Computed values

Crystal	Symmetry	Method	Result
ordered Ga$_{0.5}$Al$_{0.5}$P	Pmc2$_1$	DFT-PBEsol	volume of the unit cell 162.4 Å³; number of atoms in the cell 8
S1 Se5 Ti1 Zr2	Cm	DFT (LDA)	volume of the unit cell (18 atoms) 397.9 Å³; volume per atom 22.10 Å³